DFT results

Crystal & Space group & Functional & Result \\
\hline
calcium copper indium telluride (CaCuInTe3) & Cm & r2SCAN+rVV10 & ρ 4.90 g/cm3; decomposition energy (negative if stable) 166 meV atom⁻¹; cohesive energy (E_coh) 3.45 eV/atom \\
lanthanum nickel rhodium arsenide (La2NiRh3As4) & P-4m2 & r²SCAN & mean atomic volume 18.4 Å³/atom \\